First-principles data

Ga2Al (C2/m, monoclinic) by r2SCAN -> interband ε2 at 0.5 eV 72, interband ε2 at 0.75 eV 63, interband ε2 at 1 eV 83, interband ε2 at 1.25 eV 72, interband ε2 at 1.5 eV 46, interband ε2 at 2 eV 28